rhombohedral ZrCoF6 by r2SCAN meta-GGA → magnetic moment 0.38 μB/atom